DFT results

formula  symmetry  theory  atomic volume [A^3/atom]
GeSi2O6  C2/c  r²SCAN  14.0
orthorhombic SnSi4C  #44  LDA  17.7
tetragonal Li2NiSi  #131  r²SCAN  11.4
monoclinic ordered KNaZn1.5Cd0.5BiSb  #8  GGA-PBEsol  28.7